Computed values

1. BaLa₂FeS₅ (101) (I4/mcm), a half layer of S termination above La, from the bulk band edges: r²SCAN surface IP 4.2 eV
2. strontium zinc tantalate (101̄1) (P3̄m1), a half layer of ZnO₂ termination above SrO, from the bulk band edges: HSE surface IP 6.7 eV
3. C₁₈H₂₀N₄NiO₆ (11̄0) (P1̄), H (out of H₂O) termination above H, a half layer of C, C, H (out of CH), C, H, C (out of CH), H, a half layer of C, CO, H, HO (out of H₂O) and N, from the bulk band edges: HSE surface IP 5.8 eV
4. Ca2LaSbO6 (P21/c), (10-1) surface, ending in O over O, O and Ca2LaSb, from the bulk band edges: HSE surface IP 6.6 eV
5. ordered Mg₀.₂Zn₀.₈O (010) (Cmc2₁): r²SCAN surface IP 5.8 eV
6. B1 magnesium monosulfide (100): r²SCAN surface IP 5.7 eV
7. LiVMoO6 (P-1), (101) surface: r²SCAN surface IP 8.6 eV
8. Bi3ScS6 (R-3), (21-34) surface, ending in Bi2S3 over S, from the bulk band edges: r2SCAN+rVV10 surface IP 5.7 eV
9. pyrite-type ruthenium(IV) sulfide (111), 3 S termination above S, from the bulk band edges: HSE surface IP 7.2 eV
10. K2Mn(SO4)2·2H2O (P-1), (010) surface, ending in H over O, from the bulk band edges: r2SCAN+U surface IP 5.9 eV
11. rhenium dioxytrifluoride (104̄) (P2₁/c), O₀.₅F₀.₅ (out of ReO₂F₂) termination above Re₀.₅O₀.₅F₀.₅ (out of ReO₂F₂), a half layer of F, a half layer of F, Re₀.₅O₁.₅F₁.₅ (out of ReO₂F₂), ReO₁.₅F₁.₅ (out of ReO₂F₂) and F, from the bulk band edges: r2SCAN+rVV10 surface IP 9.5 eV
12. Nb₂Te₃O₁₁ (010) (P2₁2₁2), O termination above Te, from the bulk band edges: HSE surface IP 8.2 eV
13. ordered ZnTe₀.₂₅S₀.₇₅ (112̄0) (R3m): r2SCAN+rVV10 surface IP 5.4 eV
14. ScAgP2Se6 (P-31c), sheet, 3 layers: TASK (remark: doubtful: the cell may not be fully relaxed) surface IP 5.9 eV
15. Cs₃BAs₂ (111̄) (C2/c): r²SCAN surface IP 2.8 eV
16. aragonite-type neodymium borate (101), 2 O termination above Nd, from the bulk band edges: HSE (remark: 4f levels left out) surface IP 6.7 eV
17. silicon monotelluride (Cmc2₁), nanosheet, 2-layer: DFT-LDA surface IP 4.7 eV
18. calcite-type iron(III) borate (101̄4): r2SCAN+U surface IP 7.3 eV
19. SnB₄S₇ (210) (Pmn2₁), S termination above BS and S, from the bulk band edges: r²SCAN surface IP 5.9 eV
20. In₂AlSb₃ (116) (I4̄m2): r2SCAN+rVV10 surface IP 4.9 eV
21. YBeTaO₅ (102̄) (C2/c): r²SCAN surface IP 7.6 eV
22. Ba₅Si₈O₂₁ (100) (C2/c), O termination above Ba, from the bulk band edges: r²SCAN surface IP 6.5 eV
23. Cu2CdGeTe2Se2 (C2), (11-1) surface, ending in CuTe over CuSe, from the bulk band edges: r2SCAN+rVV10 surface IP 5.3 eV
24. C40 chromium disilicide (101̄1) (P6₂22), a half layer of Si termination above Si, from the bulk band edges: r²SCAN surface IP 4.8 eV